First-principles data

- cubic Cu3NbSe4(100)/rhombohedral NaInSe2(10-14): r2SCAN+rVV10 minimum distance across the interface d_min 2.28 angstrom
- CsInS2 [C2/c]: r2SCAN+rVV10 volume per atom 31.5 Å^3/atom